Simulation summary

Crystal; Symmetry; Method; Result
IrV2Se6; No. 2; r2SCAN+rVV10; local magnetic moment on Ir -0.07 μB
Ge2MoF8; No. 2; r2SCAN+U+rVV10; local magnetic moment on Mo 1.07 μB